Computed values

Within r2SCAN meta-GGA, monoclinic CaAl<sub>2</sub>O<sub>4</sub> in P2<sub>1</sub>/m, no. 11 is found to have a magnetic moment per formula unit of 0.00 μB. Within r2SCAN meta-GGA, tetragonal ZrWCo<sub>4</sub>Ga<sub>2</sub> in P4/mmm, no. 123 is found to have a magnetic moment per formula unit of 4.0 μB. Within r2SCAN+rVV10, monoclinic K<sub>8</sub>FeSb<sub>7</sub>S<sub>16</sub> in C2, no. 5 is found to have a magnetic moment per formula unit of 0.00 μB. triclinic Ni<sub>4</sub>AlO<sub>8</sub> in P-1, no. 2 was studied in r2SCAN+U, where its magnetic moment per formula unit equals 3.00 μB. Within HSE06 hybrid DFT, tetragonal Au<sub>4</sub>MnSe<sub>4</sub> in I-42m, no. 121 (remark: another spin order may be lower) is found to have a magnetic moment per formula unit of 3.98 μB. monoclinic Rb<sub>3</sub>Ce<sub>2</sub>AcTe<sub>6</sub> in C2/m, no. 12 was studied in r2SCAN+rVV10, where its magnetic moment per formula unit equals 0.00 μB. Within r2SCAN meta-GGA, schafarzikite-type ZnSb<sub>2</sub>O<sub>4</sub> is found to have a magnetic moment per formula unit of 0.00 μB. Within HSE06 hybrid DFT, tetragonal AgCuCdSiTe<sub>4</sub> in I-4, no. 82 is found to have a magnetic moment per formula unit of 0.00 μB.